With r2SCAN, we obtain for Sc$_3$Pd$_4$Ag (R-3m) a reflectance at a wavelength of 450 nm of 31 %, a reflectance at a wavelength of 550 nm of 36 %, a reflectance at a wavelength of 633 nm of 43 % and a reflectance at a wavelength of 650 nm of 47 %.

Calculations on the N$_{\mathrm{Se}}$ defect in BaCu$_2$GeSe$_4$ (P3$_1$21) (growth environment most conducive to this defect, lattice site 6c (0.11, 0.77, 0.5)) with r2SCAN+rVV10 with HSE06 band edges yield a ΔH$_f$ (E$_F$ = E$_{VBM}$ + E$_g$/2) of 2.48 eV.